Computed values

scheelite-type strontium molybdate, native O interstitial, under the most favorable growth conditions for the defect | r2SCAN with HSE06 band edges (remark: further charges may be stable) | formation energy at the VBM for charge state 0: 2.55 eV | formation energy at the VBM for charge state -1: 5.77 eV | formation energy at the VBM for charge state -2: 9.22 eV
orthorhombic CoSbS (cobalt antimony sulfide) [Pbca, #61], P-for-S substitution, under the most favorable growth conditions for the defect | r2SCAN with HSE06 band edges | formation energy at the VBM for charge state 0: 1.29 eV | formation energy at the VBM for charge state -1: 1.30 eV
cubic Mg₂Si (magnesium silicide) [Fm-3m, #225], Sc-for-Mg substitution, under the most favorable growth conditions for the defect | r2SCAN with HSE06 band edges (remark: further charges may be stable) | formation energy at the VBM for charge state +1: 0.13 eV | formation energy at the VBM for charge state 0: 0.68 eV
cubic Zn₈Se₇S [F-43m, #216], Al-for-Zn substitution, 16e site at (0.13, 0.13, 0.13), most favorable growth conditions for the defect | r2SCAN with HSE06 band edges | formation energy at the VBM for charge state +1: -1.38 eV | formation energy at the VBM for charge state 0: 1.07 eV